formula & space group & case & theory & DFT-r2SCAN adsorption energy of atomic chlorine [eV] \\
\hline
Ti2ZnN & P6_3/mmc, No. 194 & (0001) face, slab: large & r2SCAN & -3.209 \\